First-principles data

We ran r2SCAN+U on TmCr(BO3)2 (space group R-3) and found that its unit cell volume (hexagonal axes, 30 atoms) is 297.9 Å³ and its volume per atom is 9.930 Å³.

When SSiZr (space group P4/nmm, #129) is calculated with RPBE, the volume of the unit cell (6 atoms) is 104.8 Å³.